DFT results

cubic Zr7N8 in Fm-3m was studied in DFT-r2SCAN, where its net magnetic moment equals 0.00 μB per formula unit.
cubic Nd2Sn2O7 in Fd-3m was studied in DFT-r2SCAN (remark: 4f moments left out), where its net magnetic moment equals 0.00 μB per formula unit.
Within r2SCAN+D3, nichromite (NiCr2O4) (remark: D3 may have made this false; in its own antiferromagnetic order) is found to have a net magnetic moment of 0.00 μB per formula unit.
Within DFT-r2SCAN, ZrSi2PoO8 in I-4m2 is found to have a net magnetic moment of 0.00 μB per formula unit.
tetragonal CuAu2O4 in I41/a was studied in r2SCAN+U, where its net magnetic moment equals 1.00 μB per formula unit.
orthorhombic IrO2 in Pbcn was studied in DFT-r2SCAN, where its net magnetic moment equals 0.00 μB per formula unit.
Within DFT-r2SCAN, Cd3UO6 in P21/c is found to have a net magnetic moment of 0.00 μB per formula unit.
monoclinic CoMo3 in C2/m was studied in rev-vdW-DF2 (remark: another spin order may be lower), where its net magnetic moment equals 1.36 μB per formula unit.
Within HSEsol, rhombohedral Ba3Sr2In2Se6 in R-3m is found to have a net magnetic moment of 0.00 μB per formula unit.
Within DFT-PBE, NiIr3 in Pm-3m is found to have a net magnetic moment of 1.57 μB per formula unit.
tetragonal GdC2 was studied in LAK (remark: in its own antiferromagnetic order), where its net magnetic moment equals 0.00 μB per formula unit.
tetragonal MnCo2Ir in P4/mmm was studied in DFT-r2SCAN, where its net magnetic moment equals 8.7 μB per formula unit.
Within PBE+U, tetragonal KCr2OF5 in P4/mmm is found to have a net magnetic moment of 0.00 μB per formula unit.
Within DFT-HSE06, tetragonal PrCrO4 in I41/amd (remark: 4f moments left out) is found to have a net magnetic moment of 0.00 μB per formula unit.
Within r2SCAN+rVV10, Rb7InGe8Te12 in R3 is found to have a net magnetic moment of 0.00 μB per formula unit.
Within vdW-DF-cx, monoclinic Tb2Cl5F in Pm (remark: 4f moments left out) is found to have a net magnetic moment of 0.00 μB per formula unit.
Within DFT-r2SCAN, monoclinic PbCu2CdSe3S in Cm is found to have a net magnetic moment of 0.00 μB per formula unit.
Within DFT-r2SCAN, orthorhombic Na2FeS2 in Ibam is found to have a net magnetic moment of 0.00 μB per formula unit.
Within BLYP, MnTiP2 in P-3m1 (remark: another spin order may be lower) is found to have a net magnetic moment of 2.42 μB per formula unit.
orthorhombic Lu3BO6 in Cmc21 was studied in DFT-r2SCAN, where its net magnetic moment equals 0.00 μB per formula unit.
Within r2SCAN+D4, monoclinic AlMo3Si2(NH)2(OH)N6 in Cm is found to have a net magnetic moment of 0.00 μB per formula unit.
Within DFT-r2SCAN, tetragonal Fe2P in I4/mcm (remark: another spin order may be lower) is found to have a net magnetic moment of 4.16 μB per formula unit.
orthorhombic Ir6Fe3Ni5 in Amm2 was studied in DFT-r2SCAN (remark: another spin order may be lower), where its net magnetic moment equals 14.04 μB per formula unit.
Within r2SCAN+rVV10, tetragonal Na5Bi4 in I4/mmm is found to have a net magnetic moment of 0.00 μB per formula unit.